When Ag2Mn3O14P4 (P-1) is calculated with r2SCAN+U, the electron mass (at 17° from b) is 0.59 m_e, the electron mass (at 18° from the normal to the bc plane) is 0.63 m_e and the electron mass (normal to the ab plane) is 6.7 m_e.
We ran r2SCAN on amorphous Co81B14W5 (remark: a learned potential made the glass) and found that its harmonic heat capacity (500 K) is 0.407 J/(g K) and its harmonic heat capacity (600 K) is 0.413 J/(g K).